Simulation summary

Calculations on BiIn2Te3 in Immm, No. 71 with r2SCAN+rVV10 yield a magnetic moment per formula unit of 0.00 μB.
Calculations on CoRu6Si in P4/mmm, No. 123 with r2SCAN yield a magnetic moment per formula unit of 0.00 μB.
Calculations on MnV2O6 in P42/mnm, No. 136 with r2SCAN yield a magnetic moment per formula unit of 5.00 μB.
Calculations on V13O31 in P-6, No. 174 with r2SCAN+D4 (remark: the magnetic order is undecided) yield a magnetic moment per formula unit of 3.00 μB.
Calculations on CrFe2GaC in P4/mmm with PBEsol yield a magnetic moment per formula unit of 2.76 μB.
Calculations on KWF4 in Immm with r2SCAN yield a magnetic moment per formula unit of 0.00 μB.
With rev-vdW-DF2, we obtain for wolframite-type MnWO4 (remark: in its own antiferromagnetic order) a magnetic moment per formula unit of 0.00 μB.
Calculations on MnPtBe4 in F-43m, No. 216 with r2SCAN yield a magnetic moment per formula unit of 0.00 μB.
With r2SCAN, we obtain for Ni8N in P42/mnm, No. 136 (remark: another spin order may be lower) a magnetic moment per formula unit of 3.92 μB.
With r2SCAN, we obtain for Li3PdH4 in P-6m2, No. 187 a magnetic moment per formula unit of 0.00 μB.
With PBEsol, we obtain for L12 MnZn3 (remark: not the ground state) a magnetic moment per formula unit of 2.39 μB.
With r2SCAN+rVV10, we obtain for Li2C6N9H2Cl in P1, No. 1 a magnetic moment per formula unit of 0.00 μB.